DFT results

crystal, space group, case, theory, remark, result, measured
β-silver gallium oxide, -, -, r2SCAN + SOC, "The undoped crystal's own electrons and holes change the coefficient by 10 μV/K or more up to 10¹⁹ per cm³ at 600 K and up to 10²⁰ at 900 K, and the second set's often at heavier doping and lower temperature too. Those values, of which some even have their sign reversed, hang on the gap, and on giving electrons and holes the same relaxation time. r2SCAN usually makes a gap too narrow. HSE06 gives these bands a gap of 1.78 eV; The holes are so heavy that they may hop rather than move in bands, which the calculation assumes", equilibrium electron-hole pair density of the undoped crystal at 600 K 3.6e+17 cm^-3; equilibrium electron-hole pair density of the undoped crystal at 900 K 5e+18 cm^-3, -
O1 Ti1 Y1, "P4/nmm, #129", -, PBEsol, -, atomic volume 15.0 Å³ per atom, -
strontium titanate, "P2₁/m, #11", mobile holes (h⁺), HSE06 + SOC, -, S at carrier concentration 1e+18 cm⁻³ and T = 600 K 782 uV/K; S at carrier concentration 1e+19 cm⁻³ and T = 600 K 584 uV/K; S at carrier concentration 1e+20 cm⁻³ and T = 600 K 386 uV/K; S at carrier concentration 1e+21 cm⁻³ and T = 600 K 193 uV/K, -
Al3 Os1 U2, "P6₃/mmc, #194", -, r²SCAN, -, ε2 at 0.5 eV excluding the intraband (Drude) term 37; ε2 at 0.75 eV excluding the intraband (Drude) term 33; ε2 at 1 eV excluding the intraband (Drude) term 36; ε2 at 1.25 eV excluding the intraband (Drude) term 35; ε2 at 1.5 eV excluding the intraband (Drude) term 36; ε2 at 2 eV excluding the intraband (Drude) term 32, -
Br2 Li5 N1, "Immm, #71", evaluated at temperature T = 300 K, r²SCAN, -, κ_lat 2.2 W/(m K); phonon thermal conductivity of the isotopically pure crystal 2.2 W/(m K); phonon thermal conductivity for a grain size of 100 nm 1.7 W/(m K); thermal diffusivity due to phonons 1.1 mm²/s; constant-volume volumetric heat capacity ρc_v 1.98 MJ/(m³ K); heat-capacity-weighted anharmonic phonon linewidth as a percentage of frequency 7.5, -
Al1 B2 Ga1 O6, "R-3, #148", "(10-11) surface plane, terminated by a half-occupied layer of Ga over O", r²SCAN, -, surface energy per unit area 1.57 J m-2, -
Cu1 Pd1 Rh1 Ti1, "Pmmm, #47", -, r²SCAN, -, phonon energy ħω below which 50% of the resistivity ρ(77 K) arises 19 meV, -
Bi2 Co2 Ti1 V1, "P-4m2, #115", -, r²SCAN, doubtful, DOS within ~0.2 eV of EF 0.396 states/eV per atom; spin polarization P close to the Fermi level 99.08 %; largest local spin magnetic moment μ_spin 1.990 μB, -
Cu1 Mg1 Zn4, "Pmma, #51", -, r²SCAN, -, lightness (L*) 88; CIE 1976 a* coordinate -1; b* coordinate in CIELAB colour space -3; C*ab 3, -
cubic double perovskite strontium aluminum niobate, -, "oxygen vacancy defect (Vac_O), under the most favorable growth conditions for the defect", r2SCAN with HSE06 band edges, -, formation energy ΔEf with the Fermi level at the center of the bandgap -0.71 eV, -
brookite TiO2, Pbca, -, r²SCAN, -, "effective mass of holes in the c direction 1.5 m0; hole mass along the b-axis 1.7 m0; m*h,a 2.1 m0", "TiO2 (anatase, I41/amd): hole mass = 0.8 m_e, hole mass = 0.8 m_e (298 K)"
Ba1 F5 Ru1, "P2₁/c, #14", -, r²SCAN, -, energy relative to competing phases 34 meV/atom, -
Co1 Ni6 Pt1, "P-6m2, #187", -, PBEsol, without LO-TO splitting, top zone-centre optical mode 295 1/cm, -
Ba2 Cl1 Cs1 S4 Sn1, "P2₁/c, #14", -, r2SCAN+rVV10, -, bulk/shear modulus ratio 2.28; longitudinal wave speed cL 3.56 km s⁻¹; transverse acoustic velocity 1.88 km s⁻¹; average speed of sound 2.10 km s⁻¹; θD 199 K; lower limit of lattice thermal conductivity 0.42 W/(m K), -
InSc2AlO6, Cm, -, HSE03, -, computed electronic band gap 4.92 eV, -
Cd2 Mg2 S3 Te1, "P3m1, #156", "antimony on the tellurium site (Sb_Te), 1-in-4 replacement", PBEsol, -, substitution energy E_sub 1.24 eV, -
Fr1 N1 O2, "P3₁21, #152", -, r²SCAN, -, electric field gradient Vzz at Fr -7.35 ×10²¹ V/m²; η of the EFG at Fr 0.19; electric field gradient Vzz at N -11.8 ×10²¹ V/m²; η of the EFG at N 0.33; absolute value of the nuclear quadrupole coupling constant of nitrogen 5.81 MHz; N NQR frequency ν_NQR (highest line) 4.83 MHz, -
Pt6 Rh1 Ru2, "C2/m, #12", -, r²SCAN, -, ε2 at 3 eV excluding the intraband (Drude) term 14; ε2 at 5 eV excluding the intraband (Drude) term 4.7, -
Cu1 Ge1 P1 S1, "R3m, #160", "nitrogen on the sulfur site (N_S), under the most favorable growth conditions for the defect", r2SCAN with HSE06 band edges, -, ΔEf(q = 0) with the Fermi energy at the VBM 2.57 eV; ΔEf(q = -1) with the Fermi energy at the VBM 2.62 eV, -
C1 Cr1 Ni1 Si2 Y2, "Cm, #8", -, r²SCAN, -, bulk elastic modulus 125 GPa, -
Cl4 H2 Ra1, "Fddd, #70", -, r2SCAN+rVV10, -, atomic volume 26.4 Å³ per atom, -
Ac4TiO4Se4, C2/m, -, r2SCAN shifted to the HSE06 gap, -, "RI at 589 nm (5° from the c axis) 2.36; n (λ = 589 nm, E nearly ⊥ bc) 2.45; nb(589 nm) 3.09", -
Cs2 Mg1 S4 Sn1, "I-42m, #121", -, MACE-MPA-0 (machine-learned potential), -, bulk elastic modulus 18 GPa, -
La5Ag3, P4/mmm, -, r²SCAN, -, fractional change in magnetic moment per fractional change in volume 1.09; modulus of hydrostatic compression 39.2 GPa, -
Y3MgRh2, P4/mmm, -, r²SCAN, -, bare conduction-electron plasma energy Ep 4.36 eV; unscreened plasma energy (minimum over polarisation directions) 3.65 eV; ħω of the lowest plasmon 11.22 eV; plasmonic FOM (−Re ε/Im ε) at 633 nm 0.27; fraction of incident sunlight absorbed by an opaque specimen 41 %; daylight transmission at 10 nm thickness 41 %, -
Tl2Cu2SnS4, Ibam, -, r2SCAN+rVV10, -, shear modulus of elasticity 15 GPa; Young's modulus 40 GPa, -
Ag3 As2 Fe1 O8, "C2/m, #12", -, r2SCAN+U, -, average net Bader charge per Ag atom 0.70 e; average net Bader charge per Fe atom 2.02 e; average net Bader charge per As atom 2.80 e; average net Bader charge per O atom -1.22 e, -
O8 Sr6 Ti1, "Fm-3m, #225", -, r²SCAN, -, averaged Sr self-IFC 131 N/m; averaged Ti self-IFC 256 N/m; averaged O self-IFC 122 N/m, -
Bi2 Mg1 Te4, "R-3m, #166", -, r2SCAN+rVV10 and r2SCAN, -, position of the strongest infrared absorption band 171 1/cm; band strength A of the most intense IR absorption 1022 km/mol; combined IR intensity of all vibrational modes 3575 km/mol; highest polar LO phonon frequency 237 1/cm, -
VRuCo2, P4/mmm, -, SOGGA, -, min. optical phonon freq. at Γ (imag. as negative) 184.0 1/cm, -
Ge2 Se3 Sn1, "P3m1, #156", evaluated at temperature T = 300 K, r2SCAN+rVV10, -, median mean free path of heat-carrying phonons 5.2 nm; median group velocity vg of the heat carriers 1.7 km s⁻¹; median τph (heat carriers) 2.9 ps, -
Co2 Cu1 Ni1 Zr8, "P422, #89", -, EAM (force field), -, min. optical phonon freq. at Γ (imag. as negative) 94.52 1/cm, -